SevenNet-l3i5 (machine-learned potential) run on Ni6Ge2P (P-62m) finished: cell volume V (Z = 1) = 105.7 Å³, volume per atom = 11.75 Å³
r2SCAN run on GaB₆ (P3̄m1) finished: cell volume V (14 atoms) = 131.9 Å³, volume per atom = 9.420 Å³
r2SCAN+rVV10 run on M'-type lutetium tantalate finished: cell volume V = 140.8 Å³, number of formula units Z = 2
HSE06+D3 run on ordered Ba₀.₇₅Sr₀.₂₅Te (Pm3̄m) finished: cell volume V = 318.8 Å³, number of atoms in the cell = 8
LDA run on Ta₄Zr₂C₃ (P3m1) finished: cell volume V (Z = 1) = 127.3 Å³
r2SCAN+rVV10 run on sodium diselenide (P6₃/mmc) finished: cell volume V = 196.6 Å³, number of atoms in the cell = 8
WC run on rock-salt indium nitride finished: cell volume V (Z = 4) = 100.3 Å³
PET-OMat-S (machine-learned potential) run on ZnCdTe₂ (P4̄m2) finished: cell volume V = 131.3 Å³, number of formula units Z = 1
r2SCAN run on ScTiN2 (R-3m) finished: cell volume V (hexagonal axes) = 123.6 Å³, number of formula units Z = 3
r2SCAN run on Ta₃MnFe₈Al₄ (Pm3̄m) finished: cell volume V (16 atoms) = 196.5 Å³
PBE run on KUO₂(AsO₄) (Cmme) finished: cell volume V = 732.6 Å³, number of formula units Z = 4
PBEsol run on Ca₂ZrTiO₆ (C2/m) finished: cell volume V = 239.7 Å³, number of formula units Z = 2, volume per atom = 11.98 Å³
r2SCAN+rVV10 run on Sc₂Ge₂N₄Se (Amm2) finished: cell volume V (Z = 4) = 533.5 Å³, volume per atom = 14.82 Å³
rVV10 run on Ga₂Se₂Te (R3̄m) finished: cell volume V (hexagonal axes) = 372.3 Å³, number of formula units Z = 3, volume per atom = 24.82 Å³
rMS-RPBEl run on Pd3Ag2AuO6 (P2/m) finished: cell volume V (12 atoms) = 168.5 Å³
LDA run on Cd₂GeS₄ (I4̄) finished: cell volume V = 309.9 Å³, number of atoms in the cell = 14